Li2CuAs (P63/mmc); DFT (PBEsol); lowest ω_opt(Γ) (< 0 if imaginary) 59.92 cm⁻¹; average linear thermal expansion coefficient at 300 K 16.96 ×10⁻⁶ K⁻¹; average Grüneisen parameter at 300 K 1.082; constant-pressure heat capacity at 300 K 90.12 J/(mol K); S(298.15 K) 110.40 J/(mol K)
ZrSiC2 (P3m1); DFT (PBEsol); lowest ω_opt(Γ) (< 0 if imaginary) 165.5 cm⁻¹; average linear thermal expansion coefficient at 300 K 3.007 ×10⁻⁶ K⁻¹; CTE perpendicular to c at 300 K 6.207 ×10⁻⁶ K⁻¹; c-axis coefficient of thermal expansion (CTE) at 300 K -3.392 ×10⁻⁶ K⁻¹; average Grüneisen parameter at 300 K 0.688; constant-pressure heat capacity at 300 K 68.68 J/(mol K)
Co2ZrSi2 (I4/mmm); DFT (PBEsol); lowest ω_opt(Γ) (< 0 if imaginary) 174.2 cm⁻¹; average linear thermal expansion coefficient at 300 K 7.389 ×10⁻⁶ K⁻¹; average Grüneisen parameter at 300 K 1.633; constant-pressure heat capacity at 300 K 108.70 J/(mol K); S(298.15 K) 113.55 J/(mol K)
LaRhGe3 (I4mm); PET-MAD, by thermodynamic integration; m.p. (universal ML force field) 1423 K; heat of fusion by a universal potential 131.0 kJ/mol; volume change on melting (universal potential) 8.0 %
RuRhSb2 (P21/m), element: Sb; a learned potential, harmonic, at constant volume, on a structure that the potential relaxed and DFT didn't; harmonic heat capacity at 298 K by a learned potential 94.4 J/(mol K)
HoHf3TaC5 (R3m); PBEsol, quasi-harmonic to first order, at constant pressure; constant-pressure heat capacity at 300 K calculated with PBEsol 193 J/(mol K)
HoPd5Ge (P4/mmm); PBEsol, quasi-harmonic to first order, at constant pressure, with the electrons' part, if any; constant-pressure heat capacity at 300 K calculated with PBEsol 170.8 J/(mol K)
Li2CdCl4 (C2); a learned potential, harmonic, on a structure that the potential relaxed and DFT didn't; upper-to-lower edge frequency ratio of the lowest phonon band gap (machine-learning potential, 1 if no gap) 1.13; MLIP zero-point energy E_ZPE 34.0 meV atom⁻¹; vibrational entropy at 298 K by a learned potential 233.1 J/(mol K)
BeB2C2 (Cc); a learned potential, harmonic, on a structure that the potential relaxed and DFT didn't; upper-to-lower edge frequency ratio of the lowest phonon band gap (machine-learning potential, 1 if no gap) 1; MLIP zero-point energy E_ZPE 136.6 meV atom⁻¹; vibrational entropy at 298 K by a learned potential 32.0 J/(mol K)
Ba3Lu4O9 (R3); r2SCAN, quasi-harmonic to first order, at constant pressure, with the electrons' part, if any; heat capacity at constant pressure at 300 K (r2SCAN) 347 J/(mol K)
β-stannous telluride (SnTe); PBEsol, quasi-harmonic to first order, at constant pressure, with the electrons' part, if any; constant-pressure heat capacity at 300 K calculated with PBEsol 51.0 J/(mol K) [expt.: heat capacity 12 cal/(mol K) (NaCl type, 300 K)]
ThCr2Si2-type SmCo2P2; PBEsol, harmonic; PBEsol first phonon gap edge ratio (upper/lower, 1 if gapless) 1.33; PBEsol zero-point energy 44.6 meV atom⁻¹; PBEsol vibrational entropy S_vib at 298 K 126.5 J/(mol K)
CoNiBeSi (P4/nmm); r2SCAN, quasi-harmonic to first order, at constant pressure, with the electrons' part, if any; heat capacity at constant pressure at 300 K (r2SCAN) 85.6 J/(mol K)
Cu3Rh (Pm-3m); PET-OMAD-S (machine-learned potential); average linear thermal expansion coefficient at 300 K 14.13 ×10⁻⁶ K⁻¹; average Grüneisen parameter at 300 K 2.333; constant-pressure heat capacity at 300 K 96.92 J/(mol K); S(298.15 K) 129.92 J/(mol K)
rutile GeO2 (P42/mnm), at 12 GPa; DFT (PBEsol); lowest ω_opt(Γ) (< 0 if imaginary) 126.8 cm⁻¹; average linear thermal expansion coefficient at 300 K 3.585 ×10⁻⁶ K⁻¹; CTE perpendicular to c at 300 K 3.933 ×10⁻⁶ K⁻¹; c-axis coefficient of thermal expansion (CTE) at 300 K 2.888 ×10⁻⁶ K⁻¹; average Grüneisen parameter at 300 K 1.004; constant-pressure heat capacity at 300 K 50.25 J/(mol K) [expt.: GeO2 (crII, P42/mnm) at ambient pressure: heat capacity 50.166 J/(mol K) (298.15 K); GeO2 (rutile, P42/mnm) at ambient pressure: Grüneisen parameter 1.166 (293 K, thermal, from Hill average bulk modulus, ultrasonic pulse); GeO2 (tetragonal, P42/mnm) at ambient pressure: linear thermal expansion coefficient 4.51 10⁻⁶/K (300 K, directional average), linear thermal expansion coefficient 7.01 10⁻⁶/K (in the basal plane, 300 K), linear thermal expansion coefficient 1.61 10⁻⁶/K (along c, 300 K)]
Zr3TcOs2 (P-3m1); r2SCAN, harmonic, at constant volume; r2SCAN harmonic phonon heat capacity at 298 K 141.0 J/(mol K)